Q: What does PBEsol give for tetragonal Y$_{2}$TaNbSi$_{2}$ (P-4m2, no. 115)?
A: The majority-spin plasma energy is 2.6 eV, the majority-spin density of states at the Fermi level is 0.33 per eV per atom, the EPC constant λ (majority spin) is 0.35, the majority-spin transport electron-phonon coupling constant is 0.38, the plasma frequency of the minority-spin carriers is 2.1 eV and the minority-spin DOS at E$_{F}$ is 0.32 per eV per atom.